First-principles data

At the r2SCAN level, IrSiAs (Pmn21) shows a magnetic moment of 0.00 μ_B/atom.
At the r2SCAN level, LiBiSe2 (Fd-3m) shows a magnetic moment of 0.00 μ_B/atom.
At the r2SCAN level, Mg6CdIn (P-6m2) shows a magnetic moment of 0.00 μ_B/atom.
At the r2SCAN level, MoTa (Pm-3m) shows a magnetic moment of 0.00 μ_B/atom.
At the PBE level, Ca3Ge2Mn3Sn (P4/nmm) shows a magnetic moment of 0.00 μ_B/atom.
According to r2SCAN, Na2O6OsRu (R-3) has a magnetic moment of 0.00 μ_B/atom.
At the r2SCAN level, BeF6Si (Imm2) shows a magnetic moment of 0.00 μ_B/atom.
At the r²SCAN+D4 level, HfO6Sb2 (P3) shows a magnetic moment of 0.00 μ_B/atom.
According to r²SCAN+U, Li2MoNiO4 (P-1) has a magnetic moment of 0.00 μ_B/atom.
According to r2SCAN, BCuS2 (Pmc21) has a magnetic moment of 0.00 μ_B/atom.
According to r2SCAN, V3MnB2 (Amm2) has a magnetic moment of 0.03 μ_B/atom.
At the HSE06 level, F6TaTl (R-3) shows a magnetic moment of 0.00 μ_B/atom.
According to PBE, Cr2LiTe4 (C2/m) has a magnetic moment of 0.77 μ_B/atom.
According to r2SCAN, sodium carbide (P42/mnm) has a magnetic moment of 0.00 μ_B/atom.
At the r2SCAN level, magnesium nitride (P-3m1) shows a magnetic moment of 0.00 μ_B/atom.
According to r²SCAN+rVV10, KCuAl2Se4 (Ama2) has a magnetic moment of 0.00 μ_B/atom.
According to r2SCAN, aluminum bromide (C2/m) has a magnetic moment of 0.00 μ_B/atom.
According to rev-vdW-DF2, TlOH (P-3m1) has a magnetic moment of 0.00 μ_B/atom.
At the r2SCAN level, BaZn2V2O8 (P-3) shows a magnetic moment of 0.00 μ_B/atom.
According to r2SCAN, CoMn2Sn3 (Cmmm) has a magnetic moment of 1.34 μ_B/atom.
According to rev-vdW-DF2, Br2Ca3Cu2O4 (I4/mmm) has a magnetic moment of 0.00 μ_B/atom.
According to r²SCAN+rVV10, Zn2GeSiAs4 (C2) has a magnetic moment of 0.00 μ_B/atom.
According to r²SCAN+U, F6InV (Imma) (remark: the magnetic order is undecided) has a magnetic moment of 0.25 μ_B/atom.
According to r2SCAN, Ga2LaPd3 (P6mm) has a magnetic moment of 0.00 μ_B/atom.